Calculated properties

compound & symmetry & functional & result \\
\hline
V3HfO9 & C2 & r2SCAN+U & cell volume V (Z = 2) 351.3 Å³; volume per atom 13.51 Å³ \\
anti-Ruddlesden-Popper Sr4Sb2O & I4/mmm & hybrid DFT (HSE06) & cell volume V (14 atoms) 427.7 Å³ \\
PbCs4Ge3Sb4 & Cm & hybrid DFT (HSE06) & cell volume V 916.3 Å³; number of formula units Z 2; volume per atom 38.18 Å³ \\
BaSr2BN3 & P4/mmm & DFT (PBEsol) & cell volume V 130.2 Å³; number of atoms in the cell 7 \\